Calculated properties

Q: What does r2SCAN give for LaIr₄Zn₈ (I4/mmm)?
A: The per-atom electron population of the occupied La(5d) states is 2.6, the lanthanum 5d band centre (filled states only, Fermi level at zero) is -3.22 eV, the per-atom electron population of the occupied La(4f) states is 0.2, the lanthanum 4f band centre (filled states only, Fermi level at zero) is -2.39 eV, the per-atom electron population of the occupied Ir(5d) states is 8.5 and the iridium 5d band centre (filled states only, Fermi level at zero) is -2.70 eV.

Task: estimate the r2SCAN result for La8Co3Ir2 (C2/m).
Answer: per-atom electron population of the occupied Ir(5d) states 8.0 and iridium 5d band centre (filled states only, Fermi level at zero) -2.80 eV

Q: What does r2SCAN give for SrCa₅S₆ (C2/m)?
A: The per-atom electron population of the occupied S(3p) states is 5.5 and the occupied S 3p band center relative to the valence band maximum is -1.35 eV.

Q: What does r2SCAN give for LaYbS3 (Pnma)?
A: The per-atom electron population of the occupied La(5d) states is 1.6, the per-atom electron population of the occupied La(4f) states is 0.2, the occupied La 4f band center relative to the valence band maximum is -1.36 eV, the per-atom electron population of the occupied Yb(5d) states is 2.0, the per-atom electron population of the occupied Yb(4f) states is 13.2 and the occupied Yb 4f band center relative to the valence band maximum is -1.70 eV.

Q: What does r2SCAN give for Y4Co3In16 (P4/mmm)?
A: The per-atom electron population of the occupied Y(4d) states is 2.3, the yttrium 4d band centre (filled states only, Fermi level at zero) is -2.35 eV, the per-atom electron population of the occupied Co(3d) states is 8.0, the cobalt 3d band centre (filled states only, Fermi level at zero) is -1.41 eV, the per-atom electron population of the occupied In(5s) states is 1.1 and the indium 5s band centre (filled states only, Fermi level at zero) is -5.85 eV.

Q: What does r2SCAN give for Ca₃Mg₂Ni₁₃ (R3̄m)?
A: The per-atom electron population of the occupied Ni(3d) states is 8.9 and the nickel 3d band centre (filled states only, Fermi level at zero) is -1.82 eV.

Task: estimate the r2SCAN+rVV10 result for Na2SbAsTe4 (P2/m).
Answer: per-atom electron population of the occupied Sb(5s) states 2.0, occupied Sb 5s band center relative to the valence band maximum -8.49 eV, per-atom electron population of the occupied Sb(5p) states 2.6, occupied Sb 5p band center relative to the valence band maximum -3.96 eV, per-atom electron population of the occupied As(4s) states 2.0 and occupied As 4s band center relative to the valence band maximum -10.54 eV

Q: What does r2SCAN+rVV10 give for BaSrRh₂Ge₂ (P4mm)?
A: The per-atom electron population of the occupied Ba(5p) states is 6.0, the barium 5p band centre (filled states only, Fermi level at zero) is -13.96 eV, the per-atom electron population of the occupied Rh(4d) states is 8.4, the rhodium 4d band centre (filled states only, Fermi level at zero) is -2.83 eV, the per-atom electron population of the occupied Ge(4s) states is 1.6 and the germanium 4s band centre (filled states only, Fermi level at zero) is -8.74 eV.

Task: estimate the r2SCAN+U result for SrPuBr6 (R-3).
Answer: per-atom electron population of the occupied Pu(6d) states 2.3, per-atom electron population of the occupied Pu(5f) states 4.9, occupied Pu 5f band center relative to the valence band maximum -1.79 eV, per-atom electron population of the occupied Br(4p) states 5.4 and occupied Br 4p band center relative to the valence band maximum -1.21 eV

Q: What does r2SCAN+U give for K₂Cu₃As₄O₁₂ (C2/m)?
A: The per-atom electron population of the occupied As(4p) states is 1.5, the occupied As 4p band center relative to the valence band maximum is -4.35 eV, the per-atom electron population of the occupied O(2p) states is 5.0 and the occupied O 2p band center relative to the valence band maximum is -2.99 eV.

Q: What does r2SCAN give for Y5MgPd6 (Immm)?
A: The per-atom electron population of the occupied Y(4d) states is 2.0, the yttrium 4d band centre (filled states only, Fermi level at zero) is -2.50 eV, the per-atom electron population of the occupied Pd(4d) states is 9.3 and the palladium 4d band centre (filled states only, Fermi level at zero) is -3.39 eV.

Task: estimate the r2SCAN result for CaYRhPd (P4mm).
Answer: per-atom electron population of the occupied Y(4d) states 2.0, yttrium 4d band centre (filled states only, Fermi level at zero) -2.38 eV, per-atom electron population of the occupied Rh(4d) states 8.7, rhodium 4d band centre (filled states only, Fermi level at zero) -2.06 eV, per-atom electron population of the occupied Pd(4d) states 9.5 and palladium 4d band centre (filled states only, Fermi level at zero) -2.95 eV

Q: What does r2SCAN+rVV10 give for Ba6Pt2HI3 (C2/m)?
A: The per-atom electron population of the occupied Ba(5p) states is 6.0, the barium 5p band centre (filled states only, Fermi level at zero) is -14.45 eV, the per-atom electron population of the occupied Pt(5d) states is 9.5, the platinum 5d band centre (filled states only, Fermi level at zero) is -3.15 eV, the per-atom electron population of the occupied H(1s) states is 1.6 and the hydrogen 1s band centre (filled states only, Fermi level at zero) is -4.03 eV.

Task: estimate the r2SCAN+U result for Rb₂InMoF₆ (Fm3̄m).
Answer: per-atom electron population of the occupied Rb(4p) states 6.0, occupied Rb 4p band center relative to the valence band maximum -10.80 eV, per-atom electron population of the occupied In(5s) states 1.8, occupied In 5s band center relative to the valence band maximum -1.35 eV, per-atom electron population of the occupied In(5p) states 0.5 and occupied In 5p band center relative to the valence band maximum -5.37 eV

Task: estimate the r2SCAN result for Ba₃(CO₃)Cl₄ (Pnma).
Answer: per-atom electron population of the occupied Cl(3p) states 5.8 and occupied Cl 3p band center relative to the valence band maximum -1.41 eV

Q: What does r2SCAN+rVV10 give for C9H10N2O4 (P-1)?
A: The per-atom electron population of the occupied N(2p) states is 2.8 and the occupied N 2p band center relative to the valence band maximum is -6.49 eV.